KAu [Fm-3m]
functional: r2SCAN+rVV10
hole effective mass in the heaviest direction: 1.98 m₀
VB1–VB2 splitting at the VBM: 1.05 eV
minimum energy spacing between the highest and second-highest valence bands near the band edge: 0.96 eV
abs(E_v↑ − E_v↓): 0.00 eV